DFT results

formula, symmetry, functional, remark, result
Hf2InC MAX phase, P63/mmc, r²SCAN+SOC, -, conventional cell volume 140.4 Å³; number of atoms in the cell 8
half-Heusler LiMgSb, F-43m, r²SCAN+rVV10, -, conventional cell volume (12 atoms) 289.1 Å³
Ca6FeRh3O12, R32, r²SCAN+U, -, "conventional cell volume (hexagonal axes, 66 atoms) 785.4 Å³"
CoNi12Ag3, P4/mmm, hybrid DFT (HSE06), doubtful: the cell isn't fully relaxed, conventional cell volume 201.7 Å³; number of atoms in the cell 16
GeSSe, P3m1, r²SCAN+D3(BJ), -, conventional cell volume (Z = 1) 63.85 Å³
NaInSb2, Aem2, r²SCAN+rVV10, -, conventional cell volume (16 atoms) 491.4 Å³; volume per atom 30.71 Å³
HfCo2Bi, Pmma, r²SCAN+rVV10, -, conventional cell volume (16 atoms) 301.4 Å³
Li2IrH3, Immm, DFT (PBEsol), -, conventional cell volume (Z = 2) 93.48 Å³